1. SiTeO4 (space group Pnma): hybrid DFT (HSE06) static εr 7.6
2. Cu1 Nb3 O8 (space group P21/c, no. 14): the Bethe-Salpeter equation (on r2SCAN's bands) BSE binding energy of the lowest singlet exciton 0.269 eV, E(first non-dark singlet) − E(S1) 16 meV, E(S1) − E(T1) 25.2 meV
3. ordered In0.5Al0.5P0.5As0.5 (space group R3m, no. 160), +2% biaxial strain in the (0001) plane, other dimensions held: PET-OMAD-S+D3(BJ) (machine-learned potential) frequency of the lowest Γ-point optical mode (negative values denote imaginary frequencies) 62.51 1/cm
4. GeCl2 (germanium dichloride) (space group Pnma, no. 62): rev-vdW-DF2 ρ 3.19 g/cc, energy above the lowest-energy combination of other phases -74 meV per atom
5. KZnP (space group P63/mmc): a calculation of effective masses (r2SCAN on HSE06's structure, without spin-orbit coupling) lowest hole effective mass in any crystal direction 0.31 m0, largest principal effective mass of holes 7.57 m0, vertical energy spacing from the valence band edge to the next band below 0.00 eV, smallest vertical gap to the next band up among states near the conduction band edge 0.68 eV, smallest separation ΔE_min to the next band for near-edge hole states 0.00 eV, average effective mass of the heavier carrier (r2SCAN) 0.46 m0
6. AgPbCuMn2Te4 (space group Cmc21): DFT (r2SCAN) maximum altermagnetic spin splitting 0.35 eV, average altermagnetic spin splitting 0.035 eV, E(lowest non-altermagnetic order) − E(lowest altermagnetic order) 0.3 meV per magnetic atom
7. Li2Si2O5 (lithium disilicate) (space group P2/c, no. 13): DFT (r2SCAN) incompressibility 73 GPa
8. AlB2-type titanium diboride (space group P6/mmm, no. 191): DFT (PBEsol) logarithmic average phonon frequency ω_log 52.3 meV, λep⟨(ħω)²⟩ 513 meV²